Calculated properties

* monoclinic NH4LuCl4 (space group C2/c, No. 15): r²SCAN+rVV10 shifted to the HSE06 gap E_onset (direct absorption, α = 1/μm) 6.47 eV, computed energy difference ΔE (absorption onset minus band gap) 0.17 eV, E_onset (direct absorption, α = 10/μm) 6.96 eV, α_direct at λ = 589 nm 0.00 per μm, ideal solar conversion efficiency of a 0.5 micron thick PV cell without phonon-assisted absorption 0.0 %
* rhombohedral Nb3Sb(PO4)6 (space group R3, No. 146): r²SCAN shifted to the HSE06 gap E_onset (direct absorption, α = 1/μm) 2.82 eV, computed energy difference ΔE (absorption onset minus band gap) 0.05 eV, E_onset (direct absorption, α = 10/μm) 3.43 eV, α_direct at λ = 589 nm 0.00 per μm, ideal solar conversion efficiency of a 0.5 micron thick PV cell without phonon-assisted absorption 5.8 %